Simulation summary

When tetragonal RbMgBi (P4/nmm, tetragonal) is calculated with PBEsol+D3, the mean atomic volume is 34 Å3/atom.
We ran r²SCAN+rVV10 on BaTm2S4 (Pnma) (at 600 K) and found that its cubic anharmonic force as a percentage of the harmonic force at classical thermal displacements is 25, its % of heat-carrying phonon scattering from 4ph processes is 8 and its wave-like tunneling share of κL in percent is 11.